When Sc3Pd2Zn3 [P-62m, #189] is calculated with r²SCAN, the plasma frequency is 3.81 eV, the rms Fermi velocity is 4.06 ×10⁵ m/s, the resistivity times mean free path is 15.2 ×10⁻¹⁶ Ω m², the lowest plasma frequency is 3.04 eV, the highest plasma frequency is 5.01 eV and the resistivity times mean free path along best axis is 9.61 ×10⁻¹⁶ Ω m².
We ran r²SCAN on Nb3Ru2Ir [Cmmm, #65] and found that its plasma frequency is 5.96 eV, its rms Fermi velocity is 4.36 ×10⁵ m/s, its resistivity times mean free path is 6.83 ×10⁻¹⁶ Ω m², its lowest plasma frequency is 5.67 eV, its highest plasma frequency is 6.25 eV and its resistivity times mean free path along best axis is 6.15 ×10⁻¹⁶ Ω m².
When Y3Mg3Cu2Ga [P-62m, #189] is calculated with r²SCAN, the plasma frequency is 3.35 eV, the rms Fermi velocity is 3.76 ×10⁵ m/s, the resistivity times mean free path is 18.3 ×10⁻¹⁶ Ω m², the lowest plasma frequency is 2.42 eV, the highest plasma frequency is 4.68 eV and the resistivity times mean free path along best axis is 10.0 ×10⁻¹⁶ Ω m².
When ordered Hf0.25Zr0.75Si [Pm, #6] is calculated with r²SCAN, the plasma frequency is 2.81 eV, the rms Fermi velocity is 4.98 ×10⁵ m/s, the resistivity times mean free path is 32.2 ×10⁻¹⁶ Ω m², the lowest plasma frequency is 2.79 eV, the highest plasma frequency is 2.82 eV and the resistivity times mean free path along best axis is 30.8 ×10⁻¹⁶ Ω m².
When La4SbAsTe2 [P2/m, #10] is calculated with r2SCAN+rVV10, the plasma frequency is 3.37 eV, the rms Fermi velocity is 5.68 ×10⁵ m/s, the resistivity times mean free path is 25.8 ×10⁻¹⁶ Ω m², the lowest plasma frequency is 3.23 eV, the highest plasma frequency is 3.49 eV and the resistivity times mean free path along best axis is 24.1 ×10⁻¹⁶ Ω m².
When Ba3SnBr2 [Immm, #71] is calculated with r2SCAN+rVV10, the plasma frequency is 0.76 eV, the rms Fermi velocity is 2.64 ×10⁵ m/s, the resistivity times mean free path is 237 ×10⁻¹⁶ Ω m², the lowest plasma frequency is 0.58 eV, the highest plasma frequency is 0.95 eV and the resistivity times mean free path along best axis is 159 ×10⁻¹⁶ Ω m².
We ran r2SCAN+U on Ag5Cu3F12 [P-62m, #189] and found that its plasma frequency is 0.39 eV, its rms Fermi velocity is 0.55 ×10⁵ m/s, its resistivity times mean free path is 192 ×10⁻¹⁶ Ω m², its lowest plasma frequency is 0.24 eV, its highest plasma frequency is 0.58 eV and its resistivity times mean free path along best axis is 92.3 ×10⁻¹⁶ Ω m².
When Y4RhAl [F-43m, #216] is calculated with r²SCAN, the plasma frequency is 1.26 eV, the rms Fermi velocity is 1.69 ×10⁵ m/s and the resistivity times mean free path is 57.7 ×10⁻¹⁶ Ω m².
When Gd2Re2C3 [C2/m, #12] is calculated with r²SCAN, the plasma frequency is 2.59 eV, the rms Fermi velocity is 3.17 ×10⁵ m/s, the resistivity times mean free path is 27.2 ×10⁻¹⁶ Ω m², the lowest plasma frequency is 1.81 eV, the highest plasma frequency is 3.32 eV and the resistivity times mean free path along best axis is 20.1 ×10⁻¹⁶ Ω m².
When ScPd4Sn [C2/m, #12] is calculated with r²SCAN, the plasma frequency is 4.94 eV, the rms Fermi velocity is 5.78 ×10⁵ m/s, the resistivity times mean free path is 12.4 ×10⁻¹⁶ Ω m², the lowest plasma frequency is 4.45 eV, the highest plasma frequency is 5.59 eV and the resistivity times mean free path along best axis is 10.4 ×10⁻¹⁶ Ω m².
We ran r²SCAN on TiRhP [P-62m, #189] and found that its plasma frequency is 1.82 eV, its rms Fermi velocity is 2.11 ×10⁵ m/s, its resistivity times mean free path is 33.0 ×10⁻¹⁶ Ω m², its lowest plasma frequency is 1.70 eV, its highest plasma frequency is 2.05 eV and its resistivity times mean free path along best axis is 27.2 ×10⁻¹⁶ Ω m².
We ran r²SCAN on Y2Cr4Zn3C3 [C2/c] and found that its plasma frequency is 0.93 eV, its rms Fermi velocity is 1.19 ×10⁵ m/s, its resistivity times mean free path is 74.2 ×10⁻¹⁶ Ω m², its lowest plasma frequency is 0.82 eV, its highest plasma frequency is 1.01 eV and its resistivity times mean free path along best axis is 64.5 ×10⁻¹⁶ Ω m².
When ordered Ba2.5Sr2.5In [C2/m, #12] is calculated with r²SCAN, the plasma frequency is 1.48 eV, the rms Fermi velocity is 2.17 ×10⁵ m/s, the resistivity times mean free path is 53.7 ×10⁻¹⁶ Ω m², the lowest plasma frequency is 1.38 eV, the highest plasma frequency is 1.57 eV and the resistivity times mean free path along best axis is 49.0 ×10⁻¹⁶ Ω m².
We ran r²SCAN on La4MgRu2 [P1, #1] and found that its plasma frequency is 1.34 eV, its rms Fermi velocity is 1.73 ×10⁵ m/s, its resistivity times mean free path is 51.4 ×10⁻¹⁶ Ω m², its lowest plasma frequency is 1.22 eV, its highest plasma frequency is 1.48 eV and its resistivity times mean free path along best axis is 43.6 ×10⁻¹⁶ Ω m².
We ran r²SCAN on Sc2Co3Zn [R-3m, #166] and found that its plasma frequency is 4.24 eV, its rms Fermi velocity is 4.08 ×10⁵ m/s, its resistivity times mean free path is 12.4 ×10⁻¹⁶ Ω m², its lowest plasma frequency is 3.74 eV, its highest plasma frequency is 5.09 eV and its resistivity times mean free path along best axis is 9.63 ×10⁻¹⁶ Ω m².
We ran r²SCAN on Ti6TaIr5 [Immm, #71] and found that its plasma frequency is 3.90 eV, its rms Fermi velocity is 4.45 ×10⁵ m/s, its resistivity times mean free path is 14.8 ×10⁻¹⁶ Ω m², its lowest plasma frequency is 2.95 eV, its highest plasma frequency is 5.27 eV and its resistivity times mean free path along best axis is 8.18 ×10⁻¹⁶ Ω m².
We ran r²SCAN on La2Au3InAl4 [P-4m2, #115] and found that its plasma frequency is 4.58 eV, its rms Fermi velocity is 6.66 ×10⁵ m/s, its resistivity times mean free path is 16.7 ×10⁻¹⁶ Ω m², its lowest plasma frequency is 3.12 eV, its highest plasma frequency is 5.16 eV and its resistivity times mean free path along best axis is 13.3 ×10⁻¹⁶ Ω m².
When BaNiPdAs2 [I-4m2, #119] is calculated with r²SCAN, the plasma frequency is 4.33 eV, the rms Fermi velocity is 4.75 ×10⁵ m/s, the resistivity times mean free path is 13.0 ×10⁻¹⁶ Ω m², the lowest plasma frequency is 2.40 eV, the highest plasma frequency is 5.02 eV and the resistivity times mean free path along best axis is 9.86 ×10⁻¹⁶ Ω m².
We ran r²SCAN on TiFe5Co6 [Cmmm] and found that its plasma frequency is 4.30 eV, its rms Fermi velocity is 4.49 ×10⁵ m/s, its resistivity times mean free path is 13.1 ×10⁻¹⁶ Ω m², its lowest plasma frequency is 4.18 eV, its highest plasma frequency is 4.51 eV and its resistivity times mean free path along best axis is 12.5 ×10⁻¹⁶ Ω m².
We ran r²SCAN on PrCr2B6 [Immm] and found that its plasma frequency is 2.86 eV, its rms Fermi velocity is 3.00 ×10⁵ m/s, its resistivity times mean free path is 19.9 ×10⁻¹⁶ Ω m², its lowest plasma frequency is 2.46 eV, its highest plasma frequency is 3.25 eV and its resistivity times mean free path along best axis is 15.7 ×10⁻¹⁶ Ω m².
When Mg2Pt3Ge [P6_3/mmc, #194] is calculated with r²SCAN, the plasma frequency is 4.14 eV, the rms Fermi velocity is 6.05 ×10⁵ m/s, the resistivity times mean free path is 18.4 ×10⁻¹⁶ Ω m², the lowest plasma frequency is 3.37 eV, the highest plasma frequency is 5.37 eV and the resistivity times mean free path along best axis is 11.6 ×10⁻¹⁶ Ω m².
We ran r²SCAN on Y2CuAu3Al4 [P-4m2, #115] and found that its plasma frequency is 5.36 eV, its rms Fermi velocity is 6.97 ×10⁵ m/s, its resistivity times mean free path is 12.4 ×10⁻¹⁶ Ω m², its lowest plasma frequency is 4.37 eV, its highest plasma frequency is 5.80 eV and its resistivity times mean free path along best axis is 10.6 ×10⁻¹⁶ Ω m².
We ran r²SCAN on Pr3Zn11 [Immm] and found that its plasma frequency is 3.32 eV, its rms Fermi velocity is 4.27 ×10⁵ m/s, its resistivity times mean free path is 22.0 ×10⁻¹⁶ Ω m², its lowest plasma frequency is 2.68 eV, its highest plasma frequency is 4.06 eV and its resistivity times mean free path along best axis is 15.2 ×10⁻¹⁶ Ω m².
We ran r²SCAN on TiPt5 [Cmmm, #65] and found that its plasma frequency is 4.64 eV, its rms Fermi velocity is 4.02 ×10⁵ m/s, its resistivity times mean free path is 10.4 ×10⁻¹⁶ Ω m², its lowest plasma frequency is 3.90 eV, its highest plasma frequency is 5.04 eV and its resistivity times mean free path along best axis is 8.90 ×10⁻¹⁶ Ω m².
We ran r²SCAN on Sr2AuSn6 [Amm2] and found that its plasma frequency is 4.44 eV, its rms Fermi velocity is 8.10 ×10⁵ m/s, its resistivity times mean free path is 21.9 ×10⁻¹⁶ Ω m², its lowest plasma frequency is 1.55 eV, its highest plasma frequency is 5.51 eV and its resistivity times mean free path along best axis is 14.3 ×10⁻¹⁶ Ω m².
We ran r²SCAN on YbMgPd [Pnma, #62] and found that its plasma frequency is 3.46 eV, its rms Fermi velocity is 3.79 ×10⁵ m/s, its resistivity times mean free path is 16.8 ×10⁻¹⁶ Ω m², its lowest plasma frequency is 2.99 eV, its highest plasma frequency is 3.79 eV and its resistivity times mean free path along best axis is 13.8 ×10⁻¹⁶ Ω m².
We ran r²SCAN on FeIr [Cm, #8] and found that its plasma frequency is 3.27 eV, its rms Fermi velocity is 2.75 ×10⁵ m/s, its resistivity times mean free path is 13.8 ×10⁻¹⁶ Ω m², its lowest plasma frequency is 1.79 eV, its highest plasma frequency is 4.67 eV and its resistivity times mean free path along best axis is 6.72 ×10⁻¹⁶ Ω m².
We ran r²SCAN on ordered Hf0.2Zr0.8C [I4/mmm, #139] and found that its plasma frequency is 3.06 eV, its rms Fermi velocity is 6.05 ×10⁵ m/s, its resistivity times mean free path is 34.3 ×10⁻¹⁶ Ω m², its lowest plasma frequency is 3.02 eV, its highest plasma frequency is 3.14 eV and its resistivity times mean free path along best axis is 31.2 ×10⁻¹⁶ Ω m².
When Fe3SnGe [R-3m] is calculated with r²SCAN, the plasma frequency is 3.46 eV, the rms Fermi velocity is 3.35 ×10⁵ m/s, the resistivity times mean free path is 16.1 ×10⁻¹⁶ Ω m², the lowest plasma frequency is 3.17 eV, the highest plasma frequency is 3.59 eV and the resistivity times mean free path along best axis is 15.1 ×10⁻¹⁶ Ω m².
We ran r²SCAN on Y4Ge2N [I4/mmm] and found that its plasma frequency is 2.52 eV, its rms Fermi velocity is 2.80 ×10⁵ m/s, its resistivity times mean free path is 24.0 ×10⁻¹⁶ Ω m², its lowest plasma frequency is 2.41 eV, its highest plasma frequency is 2.57 eV and its resistivity times mean free path along best axis is 23.4 ×10⁻¹⁶ Ω m².
When Y2Ru5Ga9 [I4/mmm, #139] is calculated with r²SCAN, the plasma frequency is 2.39 eV, the rms Fermi velocity is 4.33 ×10⁵ m/s, the resistivity times mean free path is 43.2 ×10⁻¹⁶ Ω m², the lowest plasma frequency is 2.22 eV, the highest plasma frequency is 2.70 eV and the resistivity times mean free path along best axis is 38.5 ×10⁻¹⁶ Ω m².
When Au4ZnGa [Cmc2_1, #36] is calculated with r²SCAN, the plasma frequency is 5.44 eV, the rms Fermi velocity is 9.02 ×10⁵ m/s, the resistivity times mean free path is 16.0 ×10⁻¹⁶ Ω m², the lowest plasma frequency is 5.10 eV, the highest plasma frequency is 5.81 eV and the resistivity times mean free path along best axis is 14.4 ×10⁻¹⁶ Ω m².